First-principles data

In5GaS8 (space group I-4) by DFT-HSE06 -> cell volume 656.5 Å³, number of formula units Z 2
Ba3ZnN2O (space group P4/mmm) by vdW-DF3-opt1 -> cell volume 151.7 Å³, number of formula units Z 1